Simulation summary

1. Fe4Cu3EuO12 (Im-3, no. 204): r²SCAN critical strain at the ideal tensile strength 16 %, ideal tensile strength along ⟨100⟩ 19.7 GPa